First-principles data

Within DFT (r2SCAN), Pr3Si2O8Cl in C2/c is found to have an electron Frohlich coupling of 3.53, an electron polaron binding of 195 meV, an electron polaron mass of 2.5 m_e and a mean longitudinal polar phonon of 52 meV.
Within DFT (r2SCAN), GaCuZr in P6_3/mmc is found to have a reflectance (450 nm) of 49 %, a reflectance (550 nm) of 52 %, a reflectance (633 nm) of 55 % and a reflectance (650 nm) of 55 %.
Within hybrid DFT (HSE06), CrRbI3 (100) in C2/m (slab thickness = 13.6 Å) (remark: doubtful: the cell's symmetry or starting geometry may have kept it from a lower structure) is found to have a computed band gap of 1.46 eV.
Within DFT (r2SCAN), IrSrAs2 in R-3m is found to have a computed band gap with spin-orbit coupling of 0.00 eV.
Within DFT (r2SCAN), Zn9Pd2Ba3 in Immm is found to have a unscreened plasma energy of free electrons of 3.70 eV, a least unscreened plasma energy over polarisations of 3.08 eV, a lowest plasmon of 10.48 eV, a plasmonic quality −ε1/ε2 at 633 nm of 0.63, a sunlight absorbed by an opaque piece of 34 % and a daylight through a 10 nm film of 32 %.
O vacancy in BiSnSbO6 in P-31c was studied in r2SCAN with HSE06 band edges (remark: further charges may be stable), where its zero phonon line (electron capture at charge +2) equals 1.74 eV, its relaxation energy (electron capture at charge +2) equals 1.27 eV, its mean phonon energy (electron capture at charge +2) equals 39 meV, its lower bound on the Huang Rhys factor (electron capture at charge +2) equals 32.7 and its classical barrier to nonradiative capture (electron capture at charge +2) equals 0.04 eV.
Within r2SCAN + SOC, ordered In0.5Ga0.5N in Pmc2_1 (remark: The undoped crystal's own electrons and holes change the coefficient by 10 μV/K or more up to 10¹⁸ per cm³ at 900 K, and the second set's often at heavier doping and lower temperature too. Those values hang on the gap, and on giving electrons and holes the same relaxation time. r2SCAN usually makes a gap too narrow. HSE06 gives these bands a gap of 1.60 eV) is found to have a undoped Seebeck coefficient (a, 600 K) of -481 μV/K, a undoped Seebeck coefficient (a, 900 K) of -341 μV/K, a undoped Seebeck coefficient (b, 600 K) of -630 μV/K, a undoped Seebeck coefficient (b, 900 K) of -408 μV/K, a undoped Seebeck coefficient (c, 600 K) of -648 μV/K and a undoped Seebeck coefficient (c, 900 K) of -419 μV/K.
scrutinyite-type SnO2 (-4.5% biaxial strain parallel to (100)) was studied in SOGGA, where its electron effective mass equals 0.19 m_e. Experimentally, unstrained SnO2 (P42/mnm) has an electron mass of 0.3 m_e (density-of-states).
Within r2SCAN+rVV10, K2Po5 in C2/m is found to have a reflectance (450 nm) of 48 %, a reflectance (550 nm) of 46 %, a reflectance (633 nm) of 45 % and a reflectance (650 nm) of 45 %.
AcCN2F in P2_1/m was studied in DFT (r2SCAN), where its computed least direct gap equals 4.17 eV and its computed band gap with spin-orbit coupling equals 3.92 eV.
Within DFT (PBEsol), Sr2CoZnO2Se2 in P3m1 (-1.5% uniaxial strain along [11-20]) (remark: not the ground state; doubtful: the k-mesh, or the interpolation on it, may be too coarse) is found to have a magnetic moment of 0.37 μB/atom.
CuNi in P-6m2 was studied in DFT (r2SCAN), where its bulk modulus equals 192 GPa.